DFT results

Task: estimate the PBEsol result for MoNb2Si2Ti3 in No. 5.
Answer: volume of the unit cell 243.7 Å³, number of atoms in the cell 16 and volume per atom 15.23 Å³

Q: What does r2SCAN give for BrN3Sr2U in No. 187?
A: The unit cell volume (Z = 1) is 146.9 Å³.

Task: estimate the r2SCAN result for Fe4NbSi2 in No. 136.
Answer: unit cell volume 178.4 Å³, number of atoms in the cell 14 and volume per atom 12.74 Å³

Task: estimate the PBEsol result for MoSi2Ti3 in No. 123.
Answer: unit-cell volume (6 atoms) 88.17 Å³

Q: What does r2SCAN give for Ca9In3O2 in No. 164?
A: The unit cell volume is 359.5 Å³ and the number of formula units Z is 1.

Q: What does r2SCAN give for Ag5ScY4 in No. 123?
A: The conventional cell volume is 229.9 Å³ and the number of formula units Z is 1.

Q: What does rev-vdW-DF2 give for AuI in P42/ncm?
A: The cell volume V (Z = 4) is 257.8 Å³ and the volume per atom is 32.22 Å³.

Q: What does EAM (force field) give for 4H-silver?
A: The volume of the conventional unit cell (4 atoms) is 68.41 Å³.

Task: estimate the r2SCAN result for BaH3NaPd in No. 194.
Answer: volume of the unit cell (12 atoms) 193.0 Å³ and volume per atom 16.08 Å³

Task: estimate the r2SCAN result for SrSiO3 in R-3.
Answer: unit cell volume (hexagonal axes, Z = 6) 349.2 Å³

Task: estimate the PBEsol result for cubic barium disilicide.
Answer: volume of the unit cell 296.0 Å³, number of atoms in the cell 12 and volume per atom 24.67 Å³

Task: estimate the PBEsol result for InGaPSb in Pmc21.
Answer: unit cell volume 213.7 Å³, number of atoms in the cell 8 and volume per atom 26.72 Å³

Q: What does r2SCAN+D4 give for SbSe3Y in No. 62?
A: The unit cell volume (Z = 4) is 522.8 Å³.

Task: estimate the PBEsol result for CsScTe2 in R3m.
Answer: unit-cell volume (hexagonal axes) 415.6 Å³ and number of formula units Z 3

Q: What does EAM (force field) give for Cu3Ta13 in No. 38?
A: The volume of the unit cell (32 atoms) is 542.8 Å³.

Task: estimate the LDA result for V5Pb in Cmmm.
Answer: cell volume V 168.5 Å³, number of formula units Z 2 and volume per atom 14.04 Å³